DFT results

Mg2CdZnO4 in P-4m2 / r2SCAN / static dielectric constant ε0 7.5
Mg5SSeTe3 in R3m, under uniaxial strain of +1.6% in the [0001] direction, other dimensions fixed / PBEsol / static dielectric constant ε0 8.1
stannite Cu2BeSnS4 / r2SCAN / static dielectric constant ε0 11.4
Cd5MgS4Se2 in Pmm2 / r2SCAN / static dielectric constant ε0 8.8
HfTiN2O in I4mm, -1.6% biaxial strain in the (110) plane / PBEsol (remark: doubtful) / static dielectric constant ε0 23.9
Al2Si2S5O in Cm / PBEsol / static dielectric constant ε0 11.7
aluminum vanadate in Cmcm / PBEsol / static dielectric constant ε0 9.3
In2Mo3O12 in Pbcn / r2SCAN (remark: has imaginary modes) / static dielectric constant ε0 6.3
GaAlP2 in R3m / r2SCAN / static dielectric constant ε0 10.5
Al2PSb in Pmc21, under uniaxial strain of +2.4% in the [001] direction, other dimensions fixed / r2SCAN (remark: doubtful) / static dielectric constant ε0 11.0
perovskite CaTcO3 / r2SCAN and HSE06 / static dielectric constant ε0 20.7
InGaAlP3 in P3m1 / PBEsol (remark: doubtful) / static dielectric constant ε0 12.5
CsIrO2 in P-3m1 / PBEsol / static dielectric constant ε0 15.3
KInC2O6 in R-3, ε_biax = +1.6% in the (0001) plane, all other strains zero / PBEsol / static dielectric constant ε0 7.5
BaZn2Si2O7 in Cmcm / r2SCAN / static dielectric constant ε0 8.9
Ge3Se4O2 in P1, (010) in-plane biaxial strain of -1.2% / PBEsol / static dielectric constant ε0 13.9
Y3NbO7 in P-1 / r2SCAN / static dielectric constant ε0 37.6
Rb2K3AgO2Te in Pmm2, +3% biaxial strain in the (100) plane / PBEsol / static dielectric constant ε0 9.1
SnSi5N8 in Pm / r2SCAN / static dielectric constant ε0 8.9
Mg3Nb2O8 in R-3m / PBEsol / static dielectric constant ε0 8.8
potassium indium tungstate in P-3m1 / r2SCAN / static dielectric constant ε0 6.2
Mg4InGaAs2N8 in Pm / PBEsol / static dielectric constant ε0 9.7
SrCuSi4O10 in P4/ncc / r2SCAN and HSE06 / static dielectric constant ε0 5.7
BaSi(PO4)2 in C2/m / r2SCAN0 / static dielectric constant ε0 7.6
Sc6ZnGeN8 in P-42m / PBEsol / static dielectric constant ε0 13.4
YBiSe3 in R3m / r2SCAN and r2SCAN+rVV10 / static dielectric constant ε0 27.4
AgIn3P2Te2 in P-4m2 / r2SCAN and r2SCAN+rVV10 / static dielectric constant ε0 12.9
ThNBr in P4/nmm / r2SCAN / static dielectric constant ε0 20.1
K3CdH5 in I4/mcm / PBEsol / static dielectric constant ε0 9.1
Na2Hf2O5 in C2/m / PBEsol / static dielectric constant ε0 9.4
LiMgInO3 in Imm2 / PBEsol / static dielectric constant ε0 15.7
FeSn2(BO3)2 in C2/m / r2SCAN+U+rVV10 and HSE06 / static dielectric constant ε0 11.7